Calculated properties

According to r²SCAN+rVV10, AlBaSbSe4 (space group P2_1/m, No. 11) has a conduction-band effective mass of 0.86 m0. At the DFT-r2SCAN level, MgCsAs (space group P4/nmm, No. 129) shows a conduction-band effective mass of 0.42 m0.